Simulation summary

r2SCAN meta-GGA run on Bi6MgO7(PO4)2 in #5 finished: elastic stiffness C11 = 102 GPa, elastic stiffness C12 = 27.5 GPa, elastic stiffness C13 = 35.9 GPa, elastic stiffness C22 = 107 GPa, elastic stiffness C23 = 28.1 GPa, elastic stiffness C33 = 110 GPa
HSE06 hybrid DFT run on Ir2PtNi in P4/mmm finished: calculated E_g = 0.00 eV
r²SCAN+rVV10 run on InSe in #58 finished: volume = 26.3 Å³ per atom
r2SCAN meta-GGA run on V5CrGa3N3 in C2/m finished: volume = 11.7 Å³ per atom
HSEsol run on Pb11AuSn4Te16 in #8, non-spin-polarized finished: E_f = -0.35 eV atom⁻¹
r2SCAN meta-GGA run on Ti3Co4In in P4/mmm finished: Ti 3d PDOS at E_F (states/eV/Ti atom) = 0.48, Co 3d PDOS at E_F (states/eV/Co atom) = 0.14, In 5s PDOS at E_F (states/eV/In atom) = 0.012, In 5p PDOS at E_F (states/eV/In atom) = 0.20
PBEsol+DMFT run on Ni2VS4 in #74, substitutional Fe on the Ni site (Fe_Ni) (4-fold site), 1 of 8 replaced finished: largest screened d-shell local moment in the paramagnetic phase = 1.240 μB, maximum short-time (τ = 0) d-shell moment = 2.157 μB
r2SCAN meta-GGA run on Sr2CaZn in #139 finished: main component V_zz of the EFG tensor at Ca = 0.20 ×10²¹ V/m², electric field gradient asymmetry η at the calcium nucleus = 0.00, absolute value of the nuclear quadrupole coupling constant of calcium = 0.193 MHz, maximum calcium nuclear quadrupole resonance (NQR) frequency = 0.041 MHz, main component V_zz of the EFG tensor at Zn = 0.46 ×10²¹ V/m², electric field gradient asymmetry η at the zinc nucleus = 0.00